DFT results

r2SCAN+U predicts that LuCrO4 [I4122] has a dE_g/dP of 1.0 meV/GPa, a computed volume deformation potential of the band gap a_V of -0.14 eV, a computed a_V (lowest direct gap) of -0.12 eV, a fractional change in magnetic moment per fractional change in volume of 0.38 and a bulk modulus (K) of 147 GPa.
DFT (r2SCAN) predicts that Li₃TaO₄ [P2/c, monoclinic] (remark: without LO-TO splitting) has a top zone-centre optical mode of 808 cm^-1.
hybrid DFT (HSE06) gives ScGeSe₃ [R-3, rhombohedral] a computed band gap of 1.86 eV.
DFT (r2SCAN) predicts that MgNbIr₂ [P4/mmm, tetragonal] has a spectral reflectance R(λ) at 450 nm of 53 %, a spectral reflectance R(λ) at 550 nm of 55 %, a spectral reflectance R(λ) at 633 nm of 59 % and a spectral reflectance R(λ) at 650 nm of 60 %.
r2SCAN with HSE06 band edges gives an In vacancy (V_{In}) in AgCuIn₂S₄ [I-42m, tetragonal] a (2+/+) double donor level above the valence band of 0.10 eV and a (2+/+) double donor level below the conduction band of 0.98 eV.
r2SCAN+rVV10 predicts that YbCmSe₃ [Cmcm, orthorhombic] has an intraband plasma frequency of 1.19 eV, a √⟨v_F²⟩ of 1.39 ×10⁵ m/s, an electrical resistivity times electron MFP of 76.1 ×10⁻¹⁶ Ω m², a minimum plasma frequency of 0.96 eV, an ω_p,max of 1.32 eV and a best-axis ρλ of 54.3 ×10⁻¹⁶ Ω m².
DFT (r2SCAN) gives Sc₂MgZr₃ [Cmcm, orthorhombic] a ρλ figure of merit along the worst transport axis of 29.5 ×10⁻¹⁶ Ω m² and a transport spin polarization P_t of 18 %.
DFT (r2SCAN) gives ScMnSb₂ [P4/nmm, tetragonal] an incompressibility of 68 GPa.
HSE06 + spin-orbit coupling predicts that electrons in Mg2InSbN4 [Pmn21] has a peak thermoelectric power factor per relaxation time at 300 K of 1.8 ×10¹⁰ W/(m K² s), a peak thermoelectric power factor per relaxation time at 600 K of 4.9 ×10¹⁰ W/(m K² s) and a peak thermoelectric power factor per relaxation time at 900 K of 8.8 ×10¹⁰ W/(m K² s).
DFT (r2SCAN) predicts that MgNiIn₂ [Cmcm, orthorhombic] has an average partial charge on magnesium by Bader partitioning of 1.55 e, an average partial charge on nickel by Bader partitioning of -1.10 e and an average partial charge on indium by Bader partitioning of -0.22 e.
DFT (r2SCAN) predicts that CoNi₁₄Pd [Amm2, orthorhombic] has an orbital-resolved DOS at E_F for Co 3d (eV⁻¹ per Co atom) of 1.19, an orbital-resolved DOS at E_F for Ni 3d (eV⁻¹ per Ni atom) of 1.11 and an orbital-resolved DOS at E_F for Pd 4d (eV⁻¹ per Pd atom) of 0.37.
DFT (r2SCAN) predicts that ErCr₄Al₈ [I4/mmm, tetragonal] has an elastic shear modulus of 86.6 GPa, an E-modulus of 201 GPa, a Poisson's ratio σ of 0.16, a mass density of 4.69 g cm⁻³, a bulk modulus (K) of 98.3 GPa and a universal anisotropy index (5G_V/G_R + K_V/K_R − 6) of 0.07.
DFT (LDA) predicts that LiTaRuSi [F-43m, cubic] has a heat of formation of -0.52 eV/atom.
DFT (r2SCAN) predicts that La3MnPd12 [P4/mmm] has a N(E_F) of 0.43 per eV per atom.
Boltzmann equation in r2SCAN predicts that RbMoSbO₆ [Ima2, orthorhombic] has a wave-like tunneling fraction of the lattice thermal conductivity at 300 K from the Boltzmann transport equation with r2SCAN of 21.06 %, a max-to-min anisotropy ratio of the phonon thermal conductivity at 300 K from r²SCAN BTE calculations of 1.45, a κ_lat along the lowest-conductivity axis (T = 300 K, BTE, r²SCAN) of 1.63 W m-1 K-1, an average phonon broadening relative to mode frequency at 300 K from the BTE with the r2SCAN functional of 2.48 % and a directionally averaged lattice contribution to the thermal conductivity at 300 K (DFT, r2SCAN) of 1.99 W m-1 K-1.
hybrid DFT (HSE06) predicts that Bi₃SbS₆ [P2₁, monoclinic] has a computed band gap of 1.59 eV.